Compound & Symmetry & Case & Functional & Remark & Result \\
\hline
BeZnSi2P4 & I-4 & Al on Be's site & r2SCAN with HSE06 band edges & - & (+1/0) level relative to the valence band maximum 1.92 eV; (+1/0) level's depth below the conduction band minimum 0.05 eV \\
PdSe$_2$O$_5$ & C2/c & erbium substitutional on palladium & DFT-HSE06 & further charges may be stable; 4f levels left out & (+1/0) level relative to the valence band maximum 1.93 eV; (+1/0) level's depth below the conduction band minimum 0.93 eV \\
a-Al$_{40}$O$_{60}$ & - & molybdenum substitutional on aluminum, averaged over sites & DFT-HSE06 & this method failed its lab check; a learned potential made the glass & (0/-1) level relative to the valence band maximum 4.96 eV; (0/-1) level's depth below the conduction band minimum 0.51 eV \\
Ba$_2$Nb$_2$O$_7$ & Cmc2$_1$ & oxygen vacancy, 4a site at (0, 0.3, 0.21) & DD-RSH-CAM & further charges may be stable & (+2/+1) level relative to the valence band maximum 4.25 eV; (+2/+1) level's depth below the conduction band minimum 1.19 eV \\
wurtzite gallium nitride & - & germanium substitutional on gallium paired with a fluorine interstitial defect & DFT-r2SCAN & - & (+2/0) level relative to the valence band maximum -0.40 eV \\
Cd$_2$SnSiP$_4$ & I$\bar{4}$ & thulium substitutional on cadmium, 2c site (0, 0.5, 0.25) & r2SCAN with HSE06 band edges & 4f levels left out & (+1/0) level relative to the valence band maximum 1.84 eV; (+1/0) level's depth below the conduction band minimum 0.12 eV; (0/-1) level relative to the valence band maximum 1.89 eV; (0/-1) level's depth below the conduction band minimum 0.06 eV \\
rubidium cadmium chloride (RbCdCl$_3$) & Pnma & lithium substitutional on cadmium & DD-RSH-CAM & further charges may be stable & (+1/-1) level relative to the valence band maximum 2.15 eV; (+1/-1) level's depth below the conduction band minimum 4.90 eV \\
monoclinic hafnium oxide & - & nitrogen substitutional on oxygen & PBE0 & the host may rearrange around N_O(+6); N_O(+6) may not be converged; N_O(+5) may not be converged & (+6/+5) level relative to the valence band maximum 0.60 eV \\